DFT results

r2SCAN with HSE06 band edges run on TiP on β-Ga2O3(100) (remark: this method failed its lab check) finished: Schottky barrier height for electrons = 0.15 eV, Schottky barrier height for holes = 4.04 eV
r²SCAN run on WMoNiP3 (C2/m, monoclinic) finished: absorptive part of the interband relative permittivity at 0.5 eV = 62, absorptive part of the interband relative permittivity at 0.75 eV = 42, absorptive part of the interband relative permittivity at 1 eV = 34, absorptive part of the interband relative permittivity at 1.25 eV = 28, absorptive part of the interband relative permittivity at 1.5 eV = 22, absorptive part of the interband relative permittivity at 2 eV = 22
r²SCAN run on Ag2InSn (Amm2, orthorhombic) (remark: metallic, and in good metals electrons carry most of the heat) finished: bulk/shear modulus ratio = 4.31, longitudinal sound velocity = 3.16 km/s, transverse elastic wave velocity vt = 1.33 km/s, mean sound speed = 1.50 km/s, Debye temperature = 161 K, κ_min = 0.42 W/(m K)
PBEsol run on Zr2Ru3PtSi3 (Amm2, orthorhombic) finished: near-Fermi-level density of states (DOS, window half-width ≈ 0.2 eV) = 0.608 states/eV per atom, Voigt–Reuss–Hill shear modulus = 89.01 GPa, E_VRH = 235.6 GPa, Poisson's ratio (Voigt–Reuss–Hill average) = 0.323, speed of sound (longitudinal, polycrystalline) = 5.999 km/s, isotropic aggregate VS = 3.065 km/s